Simulation summary

At the r2SCAN+SOC level, holes in monoclinic silver orthovanadate (remark: The undoped crystal's own electrons and holes change the coefficient by 10 μV/K or more up to 10¹⁸ per cm³ at 900 K, and the second set's often at heavier doping and lower temperature too. Those values hang on the gap, and on giving electrons and holes the same relaxation time. r2SCAN usually makes a gap too narrow. HSE06 gives these bands a gap of 2.03 eV) shows a Seebeck coefficient S at T = 900 K and doping concentration 1e+18 cm⁻³ of 542 uV/K, a Seebeck coefficient S at T = 900 K and doping concentration 1e+19 cm⁻³ of 548 uV/K, a Seebeck coefficient S at T = 900 K and doping concentration 1e+20 cm⁻³ of 353 uV/K and a Seebeck coefficient S at T = 900 K and doping concentration 1e+21 cm⁻³ of 160 uV/K.

According to r²SCAN, tetragonal In₆La₁₁Ge₄ (I4/mmm) has a La 5d partial density of states at the Fermi level per eV per La atom of 0.66, a La 4f partial density of states at the Fermi level per eV per La atom of 0.063, an In 5s partial density of states at the Fermi level per eV per In atom of 0.025, an In 5p partial density of states at the Fermi level per eV per In atom of 0.59, a Ge 4s partial density of states at the Fermi level per eV per Ge atom of 0.009 and a Ge 4p partial density of states at the Fermi level per eV per Ge atom of 0.22.

At the PBEsol level, In substituting for Ge (site 7 of 9) in Sn2Ge9Si (P3m1) (1 in 36) (remark: doubtful) shows a substitution energy of 0.54 eV.

According to HSE06, orthorhombic ZnCd₄Se₂Te₃ (Imm2) has a min. optical phonon freq. at Γ (imag. as negative) of 32.06 cm-1.

According to r²SCAN, trigonal Au₂Mn₄CN (P-3m1) has a carbon electric field gradient (V_zz) of -0.63 ×10²¹ V/m², a nitrogen electric field gradient (V_zz) of -0.62 ×10²¹ V/m², a N quadrupolar coupling magnitude of 0.304 MHz and a highest pure quadrupole resonance frequency of nitrogen of 0.264 MHz.

According to r²SCAN, rhombohedral Re₆Sr₂S₁₁ (R-3c) (at T = 300 K) has a frequency below which phonons contribute 50% of κ_L of 31 cm-1 and a frequency below which phonons contribute 90% of κ_L of 78 cm-1.

According to HSE06, tetragonal Sb₂P₃N₇ (P-42₁m) has a calculated band gap of 2.33 eV.

According to HSE06+BSE, Sc2C3N6 (R32) has a ground-state direct-exciton binding energy of 0.561 eV, a photon energy of the first optically allowed exciton resonance of 3.648 eV and a n_BSE(589 nm) of 2.360.

According to r2SCAN with HSE06 band edges, F on S's site in Mg3ZnS4 (P-43m) (remark: further charges may be stable) has a (+1/−1) defect level above the top of the valence band of 3.35 eV and a (+1/−1) defect level below the bottom of the conduction band of 0.75 eV.

According to GLLB-SC, orthorhombic PbHf₃O₈ (Immm) (-2% equibiaxial strain in (001)) has a calculated band gap of 3.83 eV.

According to PBEsol+SOC, cubic WTa (Fd-3m) has a root-mean-square Fermi velocity of 0.70 ×10⁶ m/s, a ħω_ln of 15 meV, an Allen–Dynes root-mean-square phonon frequency ω_2 of 18 meV, a λ⟨ω²⟩ of 110 meV², a median phonon energy weighted by α²F(ω)/ω of 18 meV and a high-energy cut-off of the phonon spectrum of 25 meV.

According to r²SCAN, cubic Rh₅GaS₈ (F-43m) has a d_NN(Rh–S) of 2.32 angstrom and a d_NN(Ga–S) of 2.33 angstrom.

According to r2SCAN with HSE06 band edges, a missing Mg atom (VMg) in rhombohedral BaMg₃C₄O₁₂ (R32) (remark: further charges may be stable) has a ZPL (e⁻ capture at q = -1) of 4.30 eV, a Franck-Condon shift d_FC for capture of an electron by a center of charge -1 of 1.55 eV, a mean energy of the phonons coupled to electron capture by a center of charge -1 of 97 meV, a classical barrier height E_b for radiationless electron capture at defect charge -1 of 1.22 eV, an emission peak energy for radiative electron capture in charge state -1 of 2.75 eV and a spectral width of the emission at T = 300 K (e⁻ capture, initial q = -1) of 0.94 eV.

According to r²SCAN, Sr5CrN5 (C2/m) has a distance to the convex hull of 2 meV/atom, a cohesive energy E_c of 4.28 eV/atom and a mass density of 3.96 g/cm3.

At the r²SCAN level, orthorhombic GaRh₅Nb₄ (Pmmm) shows a Nb 4d partial density of states at the Fermi level per eV per Nb atom of 0.95, a Rh 4d partial density of states at the Fermi level per eV per Rh atom of 0.42, a Ga 4s partial density of states at the Fermi level per eV per Ga atom of 0.022 and a Ga 4p partial density of states at the Fermi level per eV per Ga atom of 0.26.

According to r2SCAN+U, cubic ZrNi₂O₄ (Fd-3m) has a largest local moment of 1.70 Bohr magnetons, a magnetization of 0.59 T and a min(E_non-FM) − E_FM of 1 meV per magnetic atom.